Calculated properties

formula  symmetry  theory  volume of the conventional unit cell (44 atoms) [Å³]  volume per atom [Å³]
ReMoNdO8  #14  r2SCAN meta-GGA  750.2  17.05